Computed values

Crystal & Symmetry & System & Functional & Result \\
\hline
As1 C1 Li2 O7 V1 & P2₁/m, no. 11 & - & DFT-r2SCAN & conduction-band density-of-states effective mass 15 m_e; 300 K effective density of conduction-band states NC 1.4e+21 cm⁻³; energy difference from the first conduction band to the next with the same spin 0.00 eV; hole eff. mass 5.8 m_e; m*_DOS,h 8.8 m_e; effective density of states in the valence band at room temperature 6.5e+20 cm⁻³ \\
Cu3ZnSi4O12 & Pmn21 & - & r²SCAN+U & shear modulus μ 32 GPa; E-modulus 76 GPa \\
Sr3CoInO6 & R-3c & - & GW (G0W0@r²SCAN) & calculated band gap 3.45 eV \\
Ca2 Hf7 O16 & R3̄, no. 148 & small hole polaron & DFT-r2SCAN & energy gain of the trapped state over the delocalized state 0.66 eV; trap level above the valence band edge 1.90 eV; strain energy of the distorted lattice 1.24 eV; hopping energy barrier E_hop 0.40 eV \\
Gd1 O1 Se2 Te1 & P4/nmm, no. 129 & cell parameters taken from LaTeSe₂O & DFT-r2SCAN & lowest Γ-point phonon frequency excluding acoustic modes (imaginary reported as negative) 32.73 cm⁻¹ \\
B2 Mg3 Mn3 O10 & P1, no. 1 & - & r²SCAN+U & band gap pressure coefficient -4.4 meV/GPa; calculated derivative of the band gap with respect to ln V 0.70 eV; calculated hydrostatic deformation potential of the lowest direct gap (dE/d ln V) 0.65 eV; d ln μ/d ln V of the magnetic moment μ 0.20; inverse volume compressibility 158 GPa \\
Co1 Fe1 Sn2 & P2/m, no. 10 & (101) surface plane, a half-occupied layer of Sn termination above a half-occupied layer of Fe, a half-occupied layer of Sn and 2 Sn & DFT-r2SCAN & work function φ 4.31 eV \\
Sr2FeRhO6 & Fm-3m & - & r²SCAN+U & plasma frequency ωp 2.37 eV; root-mean-square Fermi velocity 3.11 ×10⁵ m/s; ρ0λ product 29.4 ×10⁻¹⁶ Ω m²; transport spin polarization Pt -100 % \\
Ca2 Ga1 Pd4 Si3 & P4̄m2, no. 115 & - & DFT-r2SCAN & shear modulus μ 34.2 GPa; E-modulus 93.1 GPa; Poisson ratio (ν) 0.36; mass density 6.18 g cm⁻³; inverse volume compressibility 111 GPa; universal anisotropy index A^U 0.55 \\
C2 Ta1 V3 & Imma, no. 74 & (013) surface plane & r²SCAN+rVV10 & E_surf 3.33 J m-2 \\
Cd1 S3 Zn2 & P6₃mc, no. 186 & Zn-site Mg (Mg_Zn) (site 2 of 2), 1 in every 16 substituted & DFT-r2SCAN & calculated width of the largest electronic gap close to EF 2.078 eV; calculated energy gap between occupied and unoccupied states 2.078 eV \\
Ba8PdSn2 & C2/m & - & DFT-r2SCAN & Ba 5d PDOS at EF (states/eV/Ba atom) 0.68; Pd 4d PDOS at EF (states/eV/Pd atom) 0.089; Sn 5s PDOS at EF (states/eV/Sn atom) 0.012; Sn 5p PDOS at EF (states/eV/Sn atom) 0.20 \\
Ag2 Ba1 Ge1 S2 Se2 & C2, no. 5 & hole-type charge carriers & HSE06 + spin-orbit coupling & Seebeck coefficient at 600 K and a carrier concentration of 1e+18 cm⁻³ 474 μV/K; Seebeck coefficient at 600 K and a carrier concentration of 1e+19 cm⁻³ 279 μV/K; Seebeck coefficient at 600 K and a carrier concentration of 1e+20 cm⁻³ 112 μV/K \\
Cd31SnSe24S8 & Cm & (100) surface & DFT-r2SCAN & E_surf 0.33 J m-2 \\
PdAuZn & Cm & - & DFT-r2SCAN & interband part of Im ε(ω) at a photon energy of 3 eV 9.8; interband part of Im ε(ω) at a photon energy of 5 eV 5.3 \\
As1 La1 Se1 Zn1 & R3̄m, no. 166 & - & r²SCAN+rVV10 & √⟨u²⟩ per Cartesian component for La at 298 K 0.107 Å; √⟨u²⟩ per Cartesian component for Zn at 298 K 0.113 Å; √⟨u²⟩ per Cartesian component for As at 298 K 0.094 Å; √⟨u²⟩ per Cartesian component for Se at 298 K 0.111 Å \\